Sr2Ti4O9F2 in C2/m / r²SCAN / cell volume: 417.9 Å³ / number of atoms in the cell: 34
BiAtCl2 in C2/m / r2SCAN+rVV10 / cell volume: 573.6 Å³ / number of atoms in the cell: 16